Simulation summary

Compound; Space group; Theory; Result
Pd6Ge2P; P-62m, hexagonal; r²SCAN; "Pd 4d PDOS per atom integrated over occupied states 9.2; normalized first moment of the occupied Pd 4d projected density of states about E_F -3.83 eV; Ge 4s PDOS per atom integrated over occupied states 1.4; normalized first moment of the occupied Ge 4s projected density of states about E_F -9.72 eV; Ge 4p PDOS per atom integrated over occupied states 2.7; normalized first moment of the occupied Ge 4p projected density of states about E_F -4.54 eV"
Co3MnSc2; P6_3/mmc, hexagonal; r²SCAN; "Sc 3d PDOS per atom integrated over occupied states 2.0; normalized first moment of the occupied Sc 3d projected density of states about E_F -2.00 eV; Mn 3d PDOS per atom integrated over occupied states 5.8; normalized first moment of the occupied Mn 3d projected density of states about E_F -2.30 eV; Co 3d PDOS per atom integrated over occupied states 7.8; normalized first moment of the occupied Co 3d projected density of states about E_F -2.59 eV"
NiCuNaF6; P-31c, trigonal; r²SCAN+U; "Cu 3d PDOS per atom integrated over occupied states 8.7; Cu 3d-band center vs. VBM (occupied states) -5.31 eV; Ni 3d PDOS per atom integrated over occupied states 8.1; Ni 3d-band center vs. VBM (occupied states) -1.35 eV; F 2p PDOS per atom integrated over occupied states 5.7; F 2p-band center vs. VBM (occupied states) -2.64 eV"
Ag6Ca12Sr; Im-3, cubic; r²SCAN; "Ag 4d PDOS per atom integrated over occupied states 9.9; normalized first moment of the occupied Ag 4d projected density of states about E_F -5.16 eV"
Al7Ga6Y4; Im-3m, cubic; r²SCAN; "Al 3p PDOS per atom integrated over occupied states 2.0; normalized first moment of the occupied Al 3p projected density of states about E_F -3.79 eV"
SnCu5Sc12; Immm, orthorhombic; r²SCAN; "Sc 3d PDOS per atom integrated over occupied states 1.9; normalized first moment of the occupied Sc 3d projected density of states about E_F -1.34 eV; Cu 3d PDOS per atom integrated over occupied states 9.6; normalized first moment of the occupied Cu 3d projected density of states about E_F -3.63 eV; Sn 5s PDOS per atom integrated over occupied states 1.4; normalized first moment of the occupied Sn 5s projected density of states about E_F -7.97 eV"
Zn3Ni7Y2; P2/m, monoclinic; r²SCAN; "Y 4d PDOS per atom integrated over occupied states 2.3; normalized first moment of the occupied Y 4d projected density of states about E_F -2.76 eV; Ni 3d PDOS per atom integrated over occupied states 8.9; normalized first moment of the occupied Ni 3d projected density of states about E_F -1.82 eV; Zn 3d PDOS per atom integrated over occupied states 9.9; normalized first moment of the occupied Zn 3d projected density of states about E_F -7.46 eV"
Rh4CaP2; P4_2/mnm, tetragonal; r²SCAN; "Rh 4d PDOS per atom integrated over occupied states 8.3; normalized first moment of the occupied Rh 4d projected density of states about E_F -2.90 eV; P 3p PDOS per atom integrated over occupied states 3.6; normalized first moment of the occupied P 3p projected density of states about E_F -5.08 eV"
Sr3Ir2In2; Pbcm; r²SCAN; "Ir 5d PDOS per atom integrated over occupied states 8.5; normalized first moment of the occupied Ir 5d projected density of states about E_F -1.78 eV; In 5s PDOS per atom integrated over occupied states 1.5; normalized first moment of the occupied In 5s projected density of states about E_F -5.66 eV; In 5p PDOS per atom integrated over occupied states 2.5; normalized first moment of the occupied In 5p projected density of states about E_F -2.06 eV"
Ag2F5; C2/m, monoclinic; r²SCAN; "Ag 4d PDOS per atom integrated over occupied states 9.1; Ag 4d-band center vs. VBM (occupied states) -3.04 eV; F 2p PDOS per atom integrated over occupied states 5.6; F 2p-band center vs. VBM (occupied states) -3.16 eV"
KPrSe2O8; P2_1/c, monoclinic; r²SCAN; "K 3p PDOS per atom integrated over occupied states 6.0; K 3p-band center vs. VBM (occupied states) -10.24 eV; Pr 5d PDOS per atom integrated over occupied states 1.1; Pr 5d-band center vs. VBM (occupied states) -3.02 eV; Se 4p PDOS per atom integrated over occupied states 1.4; Se 4p-band center vs. VBM (occupied states) -5.09 eV"
Ba2H3Cl; P-3m1, trigonal; r²SCAN; "Ba 5p PDOS per atom integrated over occupied states 6.0; Ba 5p-band center vs. VBM (occupied states) -12.69 eV; H 1s PDOS per atom integrated over occupied states 1.6; H 1s-band center vs. VBM (occupied states) -1.96 eV; Cl 3p PDOS per atom integrated over occupied states 5.8; Cl 3p-band center vs. VBM (occupied states) -4.37 eV"
GaZnAu2Sc4; R-3m, rhombohedral; r²SCAN; "Ga 4s PDOS per atom integrated over occupied states 1.3; normalized first moment of the occupied Ga 4s projected density of states about E_F -6.55 eV; Ga 4p PDOS per atom integrated over occupied states 2.9; normalized first moment of the occupied Ga 4p projected density of states about E_F -2.31 eV"
K4PI; Pnma, orthorhombic; r²SCAN+rVV10; "K 3p PDOS per atom integrated over occupied states 6.0; K 3p-band center vs. VBM (occupied states) -15.03 eV; P 3p PDOS per atom integrated over occupied states 4.8; P 3p-band center vs. VBM (occupied states) -0.41 eV; I 5p PDOS per atom integrated over occupied states 5.7; I 5p-band center vs. VBM (occupied states) -4.32 eV"
AlNiCoHf; F-43m, cubic; r²SCAN; "Hf 5d PDOS per atom integrated over occupied states 3.3; normalized first moment of the occupied Hf 5d projected density of states about E_F -2.95 eV; Co 3d PDOS per atom integrated over occupied states 7.8; normalized first moment of the occupied Co 3d projected density of states about E_F -2.43 eV; Ni 3d PDOS per atom integrated over occupied states 8.8; normalized first moment of the occupied Ni 3d projected density of states about E_F -2.75 eV"
MgTiVP3O12; Cc, monoclinic; r²SCAN+U; "O 2p PDOS per atom integrated over occupied states 5.1; O 2p-band center vs. VBM (occupied states) -4.89 eV"